DFT-HSE06 gives SrLaCoO4 (I4mm) a calculated minimum direct energy gap of 2.98 eV and a calculated SOC-corrected band gap of 2.71 eV.
DFT-HSE06 gives potassium germyl (KGeH3) (P21/m) a calculated minimum direct energy gap of 3.25 eV and a calculated SOC-corrected band gap of 3.11 eV.